crystal & symmetry & system & method & remark & maximum zone-center phonon frequency (no LO-TO splitting) [cm-1] \\
\hline
VCdAg2Te4 & I-42m, No. 121 & - & DFT (r2SCAN) & without LO-TO splitting & 261 \\
EuCuTeF & P4/nmm & - & DFT (r2SCAN) & has imaginary modes; without LO-TO splitting & 265 \\
Sn4Cu & Ccce, No. 68 & +2% uniaxial strain parallel to [010] & DFT (r2SCAN) & without LO-TO splitting & 151 \\
CaIrSn & P4/nmm & -1.5% biaxial strain in the (001) plane & DFT (PBEsol) & without LO-TO splitting & 217 \\
SrSb2Se4 & Cmcm, No. 63 & - & r2SCAN+rVV10 & has imaginary modes; without LO-TO splitting & 187 \\
ZnMgGeO4 & Imma, No. 74 & - & PET-OMat-S+D3(BJ) (machine-learned potential) & without LO-TO splitting & 686 \\
NiIr2La2 & Immm, No. 71 & (001) plane strained biaxially by +3% & PET-OMat-S (machine-learned potential) & without LO-TO splitting & 186 \\
ZrWS4 & P-6m2 & - & GFN1-xTB (tight binding) & doubtful: it relaxed to a cell whose proportions differ from the given one's by over 8%; without LO-TO splitting & 391 \\
PbCdTl2Br6 & R3, No. 146 & - & DFT (r2SCAN) & without LO-TO splitting & 162 \\
PdNb5 & Cmmm, No. 65 & (010) plane strained biaxially by -1% & DFT (PBEsol) & without LO-TO splitting & 250 \\
C14H20Cl2N2Na2O7S2 & C2, No. 5 & - & r2SCAN+rVV10 & without LO-TO splitting & 3685 \\
Zr6NbRh5 & Immm & - & DFT (PBEsol) & without LO-TO splitting & 218 \\
AlRu2Si & Fm-3m, No. 225 & - & DFT (r2SCAN) & without LO-TO splitting & 355 \\
CdLiCsF6 & P-31c, No. 163 & - & PET-MAD-S 1.6 (machine-learned potential) & without LO-TO splitting & 475 \\
Sn2ZnCdAs4 & I-4, No. 82 & at a pressure of 3 GPa & MACE-MPA-0 (machine-learned potential) & without LO-TO splitting & 238 \\
AlB2P2As & I-4m2, No. 119 & (100) plane strained biaxially by +3% & DFT (r2SCAN) & without LO-TO splitting & 671 \\
Hg2SnSiP4 & I-4 & - & DFT (PBEsol) & without LO-TO splitting & 447 \\
PbKSb & P4/nmm, No. 129 & - & DFT (LDA) & without LO-TO splitting & 115 \\
CdAgNaGeSe4 & I-4, No. 82 & +0.5% uniaxial strain parallel to [100] & hybrid DFT (HSE06) & without LO-TO splitting & 280 \\
InScLaN3 & Imm2, No. 44 & - & DFT (PBEsol) & without LO-TO splitting & 491 \\
SnPd2Cu & Fm-3m, No. 225 & constrained to the HfPd2Sn lattice & PET-OMat-S (machine-learned potential) & without LO-TO splitting & 117 \\
RbClO4 & Pnma & - & DFT (r2SCAN) & without LO-TO splitting & 1187 \\
HfCu2Ba2S5 & C2/m, No. 12 & - & DFT (r2SCAN) & without LO-TO splitting & 334 \\
Bi2Hf & P4/nmm, No. 129 & - & hybrid DFT (HSE06) & without LO-TO splitting & 152 \\
Pt2Mo-type MoNi2 & Immm & -1.5% biaxial strain in the (001) plane & PET-OMAD-S (machine-learned potential) & without LO-TO splitting & 265 \\